Simulation summary

Compound; Symmetry; Functional; Result
triclinic TlMn(BO3)2; P-1, No. 2; HSE06 hybrid DFT; "computed smallest direct gap 3.19 eV; computed band-gap energy (incl. SOC) 3.03 eV"
orthorhombic Sc2IrCuIn4; Amm2, No. 38; r2SCAN meta-GGA; "V_zz at the Cu nucleus 2.49 ×10²¹ V/m²; EFG asymmetry (Cu) 0.59; magnitude of the Cu quadrupole coupling constant 13.3 MHz; highest pure quadrupole resonance frequency of copper 7.00 MHz"